Simulation summary

At the DFT (r2SCAN) level, YRuIr in Imma shows a 11 component of the elastic stiffness tensor in Voigt notation of 273 GPa, a 12 component of the elastic stiffness tensor in Voigt notation of 133 GPa, a 13 component of the elastic stiffness tensor in Voigt notation of 189 GPa, a 22 component of the elastic stiffness tensor in Voigt notation of 306 GPa, a 23 component of the elastic stiffness tensor in Voigt notation of 137 GPa and a 33 component of the elastic stiffness tensor in Voigt notation of 253 GPa. At the DFT (r2SCAN) level, SrZr(PO4)2 in C2/m, monoclinic shows a 11 component of the elastic stiffness tensor in Voigt notation of 87.0 GPa, a 12 component of the elastic stiffness tensor in Voigt notation of 45.6 GPa, a 13 component of the elastic stiffness tensor in Voigt notation of 28.7 GPa, a 22 component of the elastic stiffness tensor in Voigt notation of 198 GPa, a 23 component of the elastic stiffness tensor in Voigt notation of 59.3 GPa and a 33 component of the elastic stiffness tensor in Voigt notation of 116 GPa. At the DFT (r2SCAN) level, V8Ga3 in C2/m, monoclinic shows a 44 component of the elastic stiffness tensor in Voigt notation of 119 GPa, a 55 component of the elastic stiffness tensor in Voigt notation of 78.0 GPa, a 66 component of the elastic stiffness tensor in Voigt notation of 115 GPa, a 15 component of the elastic stiffness tensor in Voigt notation of 2.3 GPa, a 25 component of the elastic stiffness tensor in Voigt notation of 12.6 GPa and a 35 component of the elastic stiffness tensor in Voigt notation of -10.2 GPa. According to DFT (r2SCAN), Sr3Pd4Sn2 in C2/m, monoclinic has a 46 component of the elastic stiffness tensor in Voigt notation of 5.6 GPa. At the DFT (r2SCAN) level, ErScS3 in Pnma, orthorhombic shows a 44 component of the elastic stiffness tensor in Voigt notation of 21.9 GPa, a 55 component of the elastic stiffness tensor in Voigt notation of 52.1 GPa and a 66 component of the elastic stiffness tensor in Voigt notation of 47.5 GPa. According to r2SCAN+U, FeVO4·H2O in P-1, triclinic has a 11 component of the elastic stiffness tensor in Voigt notation of 115 GPa, a 12 component of the elastic stiffness tensor in Voigt notation of 47.8 GPa, a 13 component of the elastic stiffness tensor in Voigt notation of 8.7 GPa, a 22 component of the elastic stiffness tensor in Voigt notation of 161 GPa, a 23 component of the elastic stiffness tensor in Voigt notation of 46.4 GPa and a 33 component of the elastic stiffness tensor in Voigt notation of 135 GPa. At the r2SCAN+rVV10 level, C36H34CoN2O6 in P-1, triclinic shows a 44 component of the elastic stiffness tensor in Voigt notation of 9.4 GPa, a 55 component of the elastic stiffness tensor in Voigt notation of 8.0 GPa, a 66 component of the elastic stiffness tensor in Voigt notation of 10.8 GPa, a 14 component of the elastic stiffness tensor in Voigt notation of -0.2 GPa, a 15 component of the elastic stiffness tensor in Voigt notation of -0.5 GPa and a 16 component of the elastic stiffness tensor in Voigt notation of 2.2 GPa. According to DFT (r2SCAN), L21 Pd2MnSb has a 11 component of the elastic stiffness tensor in Voigt notation of 134 GPa, a 12 component of the elastic stiffness tensor in Voigt notation of 132 GPa and a 44 component of the elastic stiffness tensor in Voigt notation of 54.2 GPa. At the DFT (r2SCAN) level, BaZn2Si2O7 in Cmcm, orthorhombic shows a 44 component of the elastic stiffness tensor in Voigt notation of 29.0 GPa, a 55 component of the elastic stiffness tensor in Voigt notation of 53.8 GPa and a 66 component of the elastic stiffness tensor in Voigt notation of 28.1 GPa.